Calculated properties

At the r2SCAN+rVV10 level, Ba$_5$Bi$_3$O (space group I4/mcm, tetragonal) shows a m$_e$* of 1.60 m0.
According to HSE06, Ag3VTe4 (space group P-43m) has a calculated minimum vertical gap between the valence and conduction bands of 1.35 eV and a calculated band gap including spin-orbit coupling of 1.09 eV.
According to r²SCAN, BaZrGe$_2$O$_7$ (space group C2, monoclinic) (T = 300 K) has a phonon thermal conductivity in the a direction inside one 100 nm grain of 3.1 W/mK, a grain-interior phonon thermal conductivity parallel to b at 100 nm grain size of 2.1 W/mK and a c-axis lattice thermal conductivity of a single 100 nm grain of 3.4 W/mK.
According to HSE06, Fe$_3$TiSn$_2$(PO$_4$)$_6$ (space group R3, rhombohedral) has a maximum absolute local magnetic moment on Fe (atomic-sphere integration) of 4.07 Bohr magnetons, a maximum absolute local magnetic moment on Sn (atomic-sphere integration) of 0.23 Bohr magnetons and a maximum absolute local magnetic moment on O (atomic-sphere integration) of 0.12 Bohr magnetons.
According to the Bethe-Salpeter equation for an X-ray absorption spectrum (on r2SCAN's bands), Ruddlesden-Popper strontium orthotitanate has a BSE absorption cross-section at the first O K-edge peak of 1.70 Mb.
At the HSE06 level, K$_2$InCl$_5$·H$_2$O (space group Pnma, orthorhombic) shows an optical dielectric constant of 2.55, a refractive index of 1.60, a birefringence Δn of 0.042, an optical reflectivity at photon energies below E$_g$ of 0.053 and a high-frequency polarizability α$_∞$ of 20.5 Å³ per formula unit.
According to HSE06, $\mathrm{N_{S}}$ in lautite (CuAsS) (1 out of 8) has a substitution energy E$_{sub}$ of 2.58 eV.
According to r2SCAN+rVV10, Ra$_2$PbTeO$_6$ (110) (space group Fm-3m, cubic) (12.3 Å thick layer) has a surface electron affinity of 3.00 eV.
According to r2SCAN+rVV10, C20H16Cl2N2O4Zn2 (space group P-1) has a second-order elastic constant C$_{24}$ of -26.7 GPa, a second-order elastic constant C$_{25}$ of -5.5 GPa, a second-order elastic constant C$_{26}$ of 2.1 GPa, a second-order elastic constant C$_{34}$ of -5.7 GPa, a second-order elastic constant C$_{35}$ of -1.6 GPa and a second-order elastic constant C$_{36}$ of 0.4 GPa.
At the r2SCAN+rVV10 level, LiNiSn (space group F-43m) shows a shear modulus of 21 GPa and a Young's modulus of 57 GPa.
At the r2SCAN+rVV10 level, Sn$_3$O$_2$F$_2$ (space group Pnma, orthorhombic) shows an electric field gradient (EFG) V$_{zz}$ at oxygen nuclei of 1.54 ×10²¹ V/m², an EFG asymmetry (O) of 0.24, an absolute value of the nuclear quadrupole coupling constant of oxygen of 0.956 MHz and a highest O NQR frequency of 0.283 MHz.
According to r²SCAN, TaNbCrFe (space group F-43m, cubic) has a NN Nb–Cr separation of 2.65 Å, a NN Ta–Cr separation of 2.65 Å and a NN Ta–Fe separation of 2.65 Å.
According to r²SCAN, TiTaMo (space group Cmcm) has a Ti 3d orbital occupancy per atom of 2.9, a mean energy of the filled titanium 3d states measured from the Fermi level of -1.21 eV, a Ta 5d orbital occupancy per atom of 3.9, a mean energy of the filled tantalum 5d states measured from the Fermi level of -1.96 eV, a Mo 4d orbital occupancy per atom of 5.4 and a mean energy of the filled molybdenum 4d states measured from the Fermi level of -1.89 eV.
According to r2SCAN+U, FeSn$_2$F$_{11}$ (space group Ibam, orthorhombic) has a separation of the two highest valence bands in the VBM spin channel of 0.01 eV.
According to r2SCAN+rVV10, C$_{13}$H$_9$N$_3$O$_2$ (space group P2$_1$, monoclinic) has a bulk-to-shear modulus ratio of 1.89, a speed of longitudinal sound waves of 3.72 km/s, a sound velocity v$_T$ (shear mode) of 2.08 km/s, a v$_m$ of 2.31 km/s, a Debye characteristic temperature of 326 K and a κ$_{min}$ of 0.98 W/mK.
According to r2SCAN+rVV10, BaSrRhGa (space group R3m) has an absolute value of the nuclear quadrupole coupling constant of strontium of 15.7 MHz, a highest Sr NQR frequency of 2.61 MHz, an electric field gradient (EFG) V$_{zz}$ at rhodium nuclei of 5.27 ×10²¹ V/m², an EFG asymmetry (Rh) of 0.00, an electric field gradient (EFG) V$_{zz}$ at gallium nuclei of 9.60 ×10²¹ V/m² and an EFG asymmetry (Ga) of 0.00.
According to r²SCAN, Na$_3$CoO$_2$ (space group P4$_2$/mnm, tetragonal) has a mean phonon frequency ⟨ω⟩ for Na atoms of 184 cm^-1, a mean phonon frequency ⟨ω⟩ for Co atoms of 199 cm^-1 and a mean phonon frequency ⟨ω⟩ for O atoms of 378 cm^-1.
According to r²SCAN, CaCuCmO$_3$Cl (space group P4/nmm, tetragonal) has a separation of the two highest valence bands in the VBM spin channel of 0.00 eV.
In experiments on LaRu4P12 (Im-3), the bulk modulus is 172 GPa (filled skutterudite). At the rVV10 level, filled skutterudite LaRu$_4$P$_{12}$ shows a bulk modulus of 149 GPa.
According to r²SCAN, Y$_2$Sc$_2$C$_3$ (space group C2/m, monoclinic) has a bulk resistivity times mean free path along the axis where the product is largest of 243 ×10⁻¹⁶ Ω m².
At the r2SCAN+rVV10 level, C$_{10}$H$_9$BrCuNS (space group P-1, triclinic) shows a pressure derivative of the band gap of -28.2 meV/GPa, a calculated band-gap deformation potential dE_g/d ln V of 0.31 eV, a calculated derivative of the smallest direct gap with respect to ln V of 0.26 eV and a B of 11.1 GPa.
According to r2SCAN+rVV10, GaSnNO$_4$ (space group Pmn2$_1$, orthorhombic) has a ρ$_{calc}$ of 5.13 g cm⁻³, a ΔE vs. competing phases of 33 meV/atom and a crystal binding energy relative to isolated atoms of 4.84 eV atom⁻¹.
According to HSEsol, Tl$_2$GeO$_3$ (space group P6$_3$/mmc, hexagonal) has a calculated minimum vertical gap between the valence and conduction bands of 2.20 eV, a calculated band gap including spin-orbit coupling of 2.04 eV, a ρ$_{calc}$ of 7.25 g cm⁻³ and a ΔE vs. competing phases of 51 meV/atom.
At the r2SCAN+rVV10 level, In$_{35.4}$Zn$_{5.8}$O$_{58.8}$ glass (remark: a learned potential made the glass; this method failed its lab check; its conductivities tend to be low) shows a thermal conductivity at 100 K from Allen-Feldman theory of 0.461 W/mK, a thermal conductivity at 150 K from Allen-Feldman theory of 0.600 W/mK, a thermal conductivity at 200 K from Allen-Feldman theory of 0.696 W/mK, a thermal conductivity at 250 K from Allen-Feldman theory of 0.759 W/mK, a thermal conductivity at 400 K from Allen-Feldman theory of 0.854 W/mK and a thermal conductivity at 500 K from Allen-Feldman theory of 0.881 W/mK.
According to PBEsol+DMFT, MnRu$_2$Zn (space group R-3m, rhombohedral) has a largest screened d-shell local moment in the paramagnetic phase of 2.853 Bohr magnetons and a largest instantaneous d-electron local moment of 3.185 Bohr magnetons.
According to r2SCAN+rVV10, Nb$_3$Se$_4$S$_2$ (space group P3m1, trigonal) has a total magnetic moment per atom of 0.28 μ_B/atom.
At the r2SCAN+rVV10 level, TiN(100) [Fm-3m]/TiAl$_3$(001) [I4/mmm] shows a work of separation W$_{sep}$ of 2.13 J/m^2, a closest atomic contact across the interface of 2.05 Å and a Φ(film) − Φ(substrate) of -1.53 eV.
At the r²SCAN level, Li$_6$GeO$_4$Br$_2$ (space group F-43m, cubic) shows a ΔE$_{hull}$ of 26 meV/atom, a crystal binding energy relative to isolated atoms of 4.10 eV atom⁻¹ and a ρ$_{calc}$ of 3.18 g cm⁻³.
At the r²SCAN level, Cs$_4$Mg$_3$F$_{10}$ (space group Cmce, orthorhombic) shows a NN Mg–F separation of 1.91 Å and a NN Cs–F separation of 2.93 Å.
According to r2SCAN with spin–orbit coupling, mobile electrons in theta-alumina has a highest power factor normalised by the relaxation time at 300 K of 2.6 ×10¹⁰ W/(m K² s), a highest power factor normalised by the relaxation time at 600 K of 7.2 ×10¹⁰ W/(m K² s) and a highest power factor normalised by the relaxation time at 900 K of 13 ×10¹⁰ W/(m K² s).
According to r²SCAN, YGe$_2$ (space group C2/m, monoclinic) has a formation enthalpy of -0.58 eV atom⁻¹.
At the r2SCAN with spin–orbit coupling level, mobile electrons in SnTeSe$_4$ (space group P2/m, monoclinic) (remark: The undoped crystal's own electrons and holes change the coefficient by 10 μV/K or more up to 10¹⁹ per cm³ at 300 K, up to 10²⁰ at 600 K and up to 10²⁰ at 900 K, and the second set's often at heavier doping and lower temperature too. Those values, of which some even have their sign reversed, hang on the overlap, and on giving electrons and holes the same relaxation time. r2SCAN can close a real gap. HSE06 gives these bands a gap of 0.22 eV) shows a 300 K Seebeck coefficient when doped to 1e+18 carriers per cubic centimeter of 48 μV K⁻¹, a 300 K Seebeck coefficient when doped to 1e+19 carriers per cubic centimeter of 20 μV K⁻¹ and a 300 K Seebeck coefficient when doped to 1e+20 carriers per cubic centimeter of -52 μV K⁻¹.